## SrTiO₃(110) (Pm3̄m) (distorted by relaxation) on a RuO₂(100) (P4₂/mnm) substrate
r2SCAN+rVV10 results
remark: an idealized interface; this method failed its lab check
inverse areal capacitance of the interface with ions held fixed: 1.4 m²/F
interface contribution to EOT (frozen ions): 0.5 Å